YIrPtSi2 (P4/nmm), neutral Si vacancy (5-fold site), 40-atom cell, from the pure elements
functional: DFT-PBEsol
formation energy: 4.14 eV

Ba3CaFe2O9 (P-3m1)
functional: HLE17
highest spin moment of any atom: 2.668 Bohr magnetons

Sn5Te7 (P-3m1)
functional: r2SCAN+rVV10
unscreened intraband plasma energy: 2.97 eV
lowest bare plasma energy over all polarisations: 2.24 eV
solar absorptivity of the opaque material: 49 %
daylight transmission at 10 nm thickness: 21 %
⟨ε2^inter⟩ (800–2500 nm): 17

2H-SiC (P63mc), (11-20) slab
functional: DFT-r2SCAN
surface energy per unit area: 2.86 J/m^2
measured: SiC (phase not stated): mean surface energy 2.8 J/m² (ceramic)